{"formula": "CsBa2Cr2F11", "sg": "I4/mmm", "case": "(001) surface, ending in Cr over 4 F, from the bulk band edges", "xc": "r²SCAN+U", "surface ionization energy [eV]": 6.72}
{"formula": "O₄PSb", "sg": "P2₁/m", "case": "(001) slab", "xc": "r²SCAN+rVV10", "surface ionization energy [eV]": 6.59}
{"formula": "Tl2MnCl2Br4", "sg": "I4/mmm", "case": "(101) surface, 17.1 Å film", "xc": "HSE06", "surface ionization energy [eV]": 7.25}
{"formula": "Ag₃MnS₈Sc₃", "sg": "R3̄m", "case": "(011̄2) slab, terminated by S (out of AgMnScS₄) over S, from the bulk band edges", "xc": "r2SCAN", "surface ionization energy [eV]": 5.79}
{"formula": "CaFe₃O₅", "sg": "Cmcm", "case": "(001) slab, terminated by O over Fe, from the bulk band edges", "xc": "r²SCAN+U", "surface ionization energy [eV]": 5.51}
{"formula": "CuO₆V₂", "sg": "P1̄", "case": "(101) slab, terminated by O over 2 O, from the bulk band edges", "xc": "HSE06", "surface ionization energy [eV]": 8.52}
{"formula": "CaZnSiO4·H2O", "sg": "Cc", "case": "(010) surface", "xc": "r2SCAN", "surface ionization energy [eV]": 5.72}
{"formula": "HfZrO4", "sg": "I41md", "case": "(101) surface, ending in 2 O over 2 O and HfZr3, from the bulk band edges", "xc": "r2SCAN", "surface ionization energy [eV]": 7.51}